Calculated properties

| crystal | symmetry | system | functional | theoretical bandgap [eV] | measured |
|---|---|---|---|---|---|
| Pd2Pt7(0001) slab | P-31m, trigonal | 6.8 Å thin film | HSE06 | 0.0 | - |
| NbMnTe5 | Cmcm, orthorhombic | - | HSE06 | 0.0 | - |
| N-Nb2O5 | C2/m | -1.5% biaxial strain in the (100) plane | HSE06 | 3.4 | Nb2O5 (phase not stated): band gap 3.4 eV (n-type) |
| CoZn2F6 | C2/c, monoclinic | - | HSE06 | 4.5 | - |
| Sn2YZn | P4/mmm, tetragonal | same cell size and shape as MgYSn2 | HSE06 | 0.0 | - |
| C13H8BrClFNO | P-1, triclinic | - | r2SCAN+rVV10 | 2.3 | - |
| YLa7O12 | Pm, monoclinic | pressure: 12 GPa | GGA-PBEsol | 2.1 | - |
| CdMgTe2 | P3m1, trigonal | - | HSE06 | 1.8 | - |
| Ca6ScS8 | Fm-3m | - | r²SCAN | 0.0 | - |
| Na6CrS4 | P63mc | no spin | r²SCAN | 0.4 | - |
| AlNiCo7Ta3 | P3m1, trigonal | - | HSE06 | 0.0 | - |
| Sn2CdAs2 | R-3m, rhombohedral | - | BEEF-vdW | 0.0 | - |